compound & symmetry & system & theory & remark & result \\
\hline
WNbTaTi & F-43m & - & DFT (r2SCAN) & - & density of states at the Fermi level 1.10 per eV per atom \\
CrBi2S4 & C2/m & - & DFT (r2SCAN) & - & calculated bandgap energy 0.00 eV \\
β-Si3N4 & - & O_i migration, q=0 & hybrid DFT (HSE06) & this method missed its lab check & Em along [0 0 1] 1.34 eV \\
Pd2Ti & I4/mmm & - & DFT (r2SCAN) & - & atomic volume 15.2 Å^3/atom \\
pyrite-type RhS2 & - & - & DFT (r2SCAN) & - & log-log slope of magnetic moment versus volume 8.83; B 131 GPa \\
AlAg2 & Cm & - & DFT (r2SCAN) & - & elastic tensor component C44 34.8 GPa; elastic tensor component C55 41.7 GPa; elastic tensor component C66 41.8 GPa; elastic tensor component C15 -11.5 GPa; elastic tensor component C25 3.6 GPa; elastic tensor component C35 -6.5 GPa \\
SnTiO4 & Cmmm & (1 0 0) surface plane, O-terminated, with TiSnO2 beneath, from the bulk band edges & DFT (r2SCAN) & - & CBM depth below vacuum 6.26 eV \\
Al8FeSc2 & P4/mmm & - & DFT (r2SCAN) & - & incompressibility 96 GPa \\
TiVSb & I4/mmm & - & DFT (r2SCAN) & With all its spins parallel, the crystal lies 14 meV per spin above this order in r2SCAN, which is far less than in the model. So its spins don't follow the model, and none of these values can be relied on & antiferromagnetic-to-paramagnetic transition temperature 303 K; mean-field estimate of the ordering temperature 559 K; asymptotic Curie temperature -259 K; magnon energy bandwidth 371 meV; fastest spin-wave speed 60 km s⁻¹; minimum spin-wave velocity 43 km s⁻¹ \\
C2H6KO10P2V2 & P-1 & - & r2SCAN+U+rVV10 & - & depth of the opposite-spin VBM below the overall VBM 1.58 eV; spin splitting between the conduction band edges 0.10 eV \\
spinel In2MnO4 & - & - & r2SCAN+U & - & magnetization M 0.00 μB per atom \\
amorphous Al2O3 covered by Zr3Ba & - & - & DFT (r2SCAN) & a learned potential made the glass & work function of the separated electrode 2.37 eV; unrelaxed work of separation 2.34 J/m² \\